Calculations on GeO (germanium monoxide) (Pbcm) with r²SCAN+rVV10 yield an energy above hull of 278 meV/atom, a cohesive energy of 4.60 eV/atom and a density of 4.96 g/cm³.
With r²SCAN+U, we obtain for TlAc2CoO6 (P4mm) an energy above hull of 126 meV/atom, a density of 8.75 g/cm³ and a formation energy with spin-orbit coupling of -2.294 eV/atom.
With r²SCAN+U, we obtain for MnPO4·H2O (C2/c) an energy above hull of 0.0 meV/atom and a density of 3.13 g/cm³.
Calculations on Sr4MnTiO8 (Cmmm) with r²SCAN+U yield an energy above hull of 0.0 meV/atom and a density of 5.23 g/cm³.
Calculations on Na2FeInO4 (P2/m) with r²SCAN+U yield an energy above hull of 26 meV/atom and a density of 5.06 g/cm³.
With r²SCAN, we obtain for Lu2WO6 (C2/c) an energy above hull of 23 meV/atom, a cohesive energy of 7.00 eV/atom, a density of 9.57 g/cm³ and a formation energy with spin-orbit coupling of -3.249 eV/atom.
Calculations on Na2SrZnSb2 (Pmc2_1) with r²SCAN+rVV10 yield an energy above hull of 0.0 meV/atom, a cohesive energy of 2.64 eV/atom, a density of 4.45 g/cm³ and a formation energy with spin-orbit coupling of -0.724 eV/atom.
Calculations on Ra2MnGe2O7 (P-42_1m) with r²SCAN+U yield an energy above hull of 0.0 meV/atom, a density of 6.03 g/cm³ and a formation energy with spin-orbit coupling of -2.457 eV/atom.
Calculations on CrP3O9 (C2/c) with r²SCAN+U yield an energy above hull of 11 meV/atom and a density of 3.01 g/cm³.
Calculations on C5H7ClN2NiO4 (Pna21) with r²SCAN+rVV10 yield an energy above hull of 172 meV/atom, a cohesive energy of 4.71 eV/atom and a density of 2.00 g/cm³.
Calculations on C26H10F2N4S2 (P-1) with r²SCAN+rVV10 yield an energy above hull of 371 meV/atom, a cohesive energy of 5.62 eV/atom and a density of 1.67 g/cm³.
Calculations on Yb(SeO3)F (P21/c) with r²SCAN yield an energy above hull of 0.0 meV/atom, a cohesive energy of 4.69 eV/atom, a density of 6.74 g/cm³ and a formation energy with spin-orbit coupling of -2.385 eV/atom.
With r²SCAN+rVV10, we obtain for CsLi2As (Pmmn) an energy above hull of 0.0 meV/atom, a cohesive energy of 2.49 eV/atom and a density of 3.49 g/cm³.
Calculations on C16H14Cl2N2O2 (P2_1/c) with r²SCAN+rVV10 yield an energy above hull of 248 meV/atom, a cohesive energy of 5.02 eV/atom and a density of 1.58 g/cm³.
Calculations on CsEuTe3O8 (P-1) with r²SCAN yield an energy above hull of 0.0 meV/atom, a cohesive energy of 4.17 eV/atom, a density of 5.61 g/cm³ and a formation energy with spin-orbit coupling of -1.671 eV/atom.
Calculations on MgAlO(PO4) (P2_1/c) with r²SCAN yield an energy above hull of 0.0 meV/atom, a cohesive energy of 5.81 eV/atom and a density of 2.72 g/cm³. Measurements on MgAlO(PO4) (α, monoclinic) find a density of 2.71 g/cm³ (calculated from X-ray cell).
Calculations on Tl2Pb3I8 (C2/m) with r²SCAN+rVV10 yield an energy above hull of 41 meV/atom, a cohesive energy of 2.67 eV/atom, a density of 5.74 g/cm³ and a formation energy with spin-orbit coupling of -0.606 eV/atom.
Calculations on CsLaTe2 (P6_3/mmc) with r²SCAN+rVV10 yield an energy above hull of 0.0 meV/atom, a cohesive energy of 4.26 eV/atom, a density of 5.12 g/cm³ and a formation energy with spin-orbit coupling of -1.755 eV/atom.
With r²SCAN, we obtain for Cs2RbBiF6 (Fm-3m) an energy above hull of 19 meV/atom, a cohesive energy of 3.79 eV/atom, a density of 4.74 g/cm³ and a formation energy with spin-orbit coupling of -2.764 eV/atom.
With r²SCAN, we obtain for antifluorite lithium selenide an energy above hull of 0.0 meV/atom, a cohesive energy of 3.32 eV/atom and a density of 2.88 g/cm³. As measured, it has a cohesive energy of 3.34 eV per atom (heats of formation) and a density of 2.83 g/cm³ (fluorite, X-ray).
Calculations on C14H10CdN12S2 (P2_1/c) with r²SCAN+rVV10 yield an energy above hull of 304 meV/atom, a cohesive energy of 4.92 eV/atom and a density of 1.96 g/cm³.
With r²SCAN+rVV10, we obtain for Na2TlRhCl6 (R3) an energy above hull of 67 meV/atom, a cohesive energy of 3.26 eV/atom, a density of 3.75 g/cm³ and a formation energy with spin-orbit coupling of -1.409 eV/atom.
With r²SCAN+rVV10, we obtain for FrCeTe2 (R-3m) (remark: Two compounds that might be among its lowest competing phases, Fr3Ce11Te18 (structure by analogy, space group C2/m, with 32 atoms in its primitive cell) and FrCe3Te5 (structure by analogy, space group Pnma, with 36 atoms in its primitive cell), went uncalculated, so the energy above the hull may be too low) an energy above hull of 0.0 meV/atom.
Calculations on NaAu(SO4)2 (P2_1/c) with r²SCAN yield an energy above hull of 0.0 meV/atom, a cohesive energy of 4.05 eV/atom, a density of 4.16 g/cm³ and a formation energy with spin-orbit coupling of -1.298 eV/atom.
With r²SCAN, we obtain for CuPd2F6 (P42/mnm) an energy above hull of 24 meV/atom, a cohesive energy of 3.46 eV/atom and a density of 5.54 g/cm³.
Calculations on Mg2TiSnO6 (R3) with r²SCAN yield an energy above hull of 30 meV/atom, a cohesive energy of 5.59 eV/atom, a density of 4.86 g/cm³ and a formation energy with spin-orbit coupling of -2.747 eV/atom.
Calculations on AgTaP2O6(P2O7) (P2_12_12_1) with r²SCAN yield an energy above hull of 0.0 meV/atom, a cohesive energy of 5.52 eV/atom, a density of 4.01 g/cm³ and a formation energy with spin-orbit coupling of -2.289 eV/atom.
With r²SCAN+rVV10, we obtain for C22H28Cd2Cl2N4O6 (P-1) an energy above hull of 135 meV/atom, a cohesive energy of 4.68 eV/atom and a density of 1.82 g/cm³.
With r²SCAN+rVV10, we obtain for NaTlPb2Br6 (R3) an energy above hull of 63 meV/atom, a cohesive energy of 3.00 eV/atom, a density of 5.27 g/cm³ and a formation energy with spin-orbit coupling of -1.064 eV/atom.
With r²SCAN, we obtain for AgUO2(AsO4) (P-1) an energy above hull of 0.0 meV/atom, a cohesive energy of 5.16 eV/atom, a density of 5.84 g/cm³ and a formation energy with spin-orbit coupling of -2.037 eV/atom.
Calculations on C9H6CoN6O2 (C2/m) with r²SCAN+rVV10 yield an energy above hull of 270 meV/atom, a cohesive energy of 5.20 eV/atom and a density of 1.92 g/cm³.
With r²SCAN+U, we obtain for Cs8Fe2O7 (P2_1/c) an energy above hull of 0.0 meV/atom and a density of 5.09 g/cm³.